ordered Hg0.5Cd0.5Te0.5Se0.5 in No. 160, Li(Hg), in the growth that favours it most / r²SCAN+rVV10 with HSE06 band edges / formation energy ΔE_f with the Fermi level at the center of the bandgap 0.31 eV
ZrCu2TeSe2 in No. 12 / DFT-r2SCAN / 44 component of the elastic stiffness tensor in Voigt notation 18.3 GPa / 55 component of the elastic stiffness tensor in Voigt notation 19.0 GPa / 66 component of the elastic stiffness tensor in Voigt notation 20.2 GPa / 15 component of the elastic stiffness tensor in Voigt notation 14.6 GPa / 25 component of the elastic stiffness tensor in Voigt notation 6.0 GPa / 35 component of the elastic stiffness tensor in Voigt notation 6.6 GPa